Calculated properties

According to HSE06, monoclinic Zn2Ni3SbO8 (C2/m, #12) has a unit cell volume of 299.9 Å³ and a number of formula units Z of 2.